Simulation summary

PBEsol run on AuMg3Pt2 in P4/mmm, +0.75% biaxial strain in the (110) plane finished: lowest optical phonon at the zone centre (negative if imaginary) = 58.65 cm⁻¹
r2SCAN run on Cu2Ga2LaSc in P-3m1 finished: shear modulus = 52.5 GPa, Young's modulus = 131 GPa, Poisson ratio = 0.25, density = 6.47 g/cm³, hydrostatic bulk modulus = 87.3 GPa, universal anisotropy index = 0.43
r2SCAN run on TiNiPt2 in P4/mmm finished: mean Bader charge (Ti) = 1.64 e, mean Bader charge (Ni) = 0.04 e, mean Bader charge (Pt) = -0.84 e
r2SCAN run on Au3Ca2Cu in Fmmm finished: nearest neighbours (Cu–Au) = 2.51 Å, nearest neighbours (Ca–Au) = 3.15 Å
r2SCAN run on Au8InPd3(0001) slab in P3m1 finished: surface energy = 0.85 J/m2
r2SCAN run on CoFeGa2Hf2Ir2 in P-4m2 (remark: doubtful) finished: elastic constant C44 = 103.9 GPa, largest spin moment on one atom = 1.411 μB
r2SCAN run on AgCu4Zr in F-43m finished: theoretical band gap = 0.00 eV
r2SCAN run on ZnGaAl2 in P4/mmm (remark: metallic, and in good metals electrons carry most of the heat) finished: bulk over shear modulus = 3.31, longitudinal sound speed = 4.81 km/s, transverse sound speed = 2.23 km/s, mean sound speed = 2.51 km/s, Debye temperature = 298 K, minimum lattice thermal conductivity = 0.82 W/(m K)